* amorphous Si64B18H13C5 at 2.414 g/cm³: r²SCAN+rVV10 (remark: a learned potential made the glass) P 3.1 GPa